Simulation summary

Ca2(CN2)F2 (P-3m1) (at 300 K) was studied in r2SCAN, where its median mean free path of heat-carrying phonons equals 11 nm, its κ-weighted median phonon speed equals 3.4 km s⁻¹ and its median τ of heat-carrying phonons equals 3.0 ps.

monoclinic BaS2Sn (P21/c) (at 300 K) was studied in r2SCAN+rVV10, where its median mean free path of heat-carrying phonons equals 14 nm, its κ-weighted median phonon speed equals 1.5 km s⁻¹ and its median τ of heat-carrying phonons equals 8.4 ps.

Within r2SCAN+U, MnV(PO4)2F2 (P-1) (at 300 K) is found to have a median mean free path of heat-carrying phonons of 20 nm, a κ-weighted median phonon speed of 3.3 km s⁻¹ and a median τ of heat-carrying phonons of 5.8 ps.

monoclinic FNbO3Zn (C2/m) (at 300 K) was studied in r2SCAN, where its median mean free path of heat-carrying phonons equals 21 nm, its κ-weighted median phonon speed equals 2.9 km s⁻¹ and its median τ of heat-carrying phonons equals 6.5 ps.

trigonal InSe3Y (P3m1) (at 300 K) was studied in r2SCAN+rVV10, where its median mean free path of heat-carrying phonons equals 41 nm, its κ-weighted median phonon speed equals 1.7 km s⁻¹ and its median τ of heat-carrying phonons equals 22 ps.

Within r2SCAN+rVV10, rhombohedral Br3IrTe6 (R-3c) (at 300 K) is found to have a median mean free path of heat-carrying phonons of 13 nm, a κ-weighted median phonon speed of 1.4 km s⁻¹ and a median τ of heat-carrying phonons of 7.9 ps.

monoclinic Ca2O8Pt3 (C2/m) (at 600 K) was studied in r2SCAN, where its median mean free path of heat-carrying phonons equals 33 nm, its κ-weighted median phonon speed equals 2.6 km s⁻¹ and its median τ of heat-carrying phonons equals 11 ps.

Within r2SCAN, ilmenite sodium bismuthate (R-3) (at 600 K) is found to have a median mean free path of heat-carrying phonons of 14 nm, a κ-weighted median phonon speed of 2.4 km s⁻¹ and a median τ of heat-carrying phonons of 6.2 ps.